Formula; Symmetry; Method; Result; experiment
Rb2SnTe2Se; P-1, No. 2; HSE06; "theoretical least direct gap 2.31 eV; theoretical band gap with spin-orbit coupling 2.15 eV; theoretical least direct gap with spin-orbit coupling 2.18 eV"; -
CdSe; P6222; HSE06+D3; "theoretical least direct gap 1.34 eV; density 6.49 g/cm³; energy above competing phases 61 meV/atom"; CdSe (wurtzite, P63mc): band gap 1.73 eV, density 5.63 g/cm³